We ran r²SCAN+rVV10 on the (111) surface of Sr2SnGeTe4 (#10) (Sr2SnGeTe4 termination above Sr2SnGeTe4, from the bulk band edges) and found that its surface EA is 2.80 eV.
We ran r2SCAN on NiRhB (Fdd2) and found that its hyperbolic bandwidth is 0.00 eV and its average interband ε₂ between 800 and 2500 nm is 43.
When LaNiCuIn2 (P4/nmm) is calculated with r2SCAN, the plasma frequency is 4.49 eV, the rms Fermi velocity ⟨v_F²⟩^(1/2) is 5.06 ×10⁵ m/s, the product of electrical resistivity ρ and carrier mean free path λ is 12.9 ×10⁻¹⁶ Ω m², the lowest free-carrier plasma energy is 3.58 eV, the maximum plasma energy ħω_p is 4.88 eV and the figure of merit ρλ along the optimal transport axis is 10.8 ×10⁻¹⁶ Ω m².
We ran HSE06 on Mn4Co5 (#139) (+2.4% uniaxial strain along [100]) and found that its computed Eg is 0.00 eV.